First-principles data

| crystal | case | method | remark | result |
|---|---|---|---|---|
| amorphous Al2O3 | P on Al's site, mean over sites, Fermi level at the valence band's top, against black P and fcc Al | DFT (r2SCAN) | the same calculation in HSE06 failed its lab check; a learned potential made the glass | formation energy (charge +2) 0.38 eV; formation energy (charge +1) 3.40 eV; formation energy (charge 0) 4.91 eV; formation energy (charge -1) 9.22 eV |
| amorphous ZrSiO4 | N on O's site, mean over sites, Fermi level at the valence band's top, against N2 molecules and O2 molecules | hybrid DFT (HSE06) | this method failed its lab check; a learned potential made the glass | formation energy (charge +1) 3.32 eV; formation energy (charge 0) 5.31 eV; formation energy (charge -1) 7.50 eV |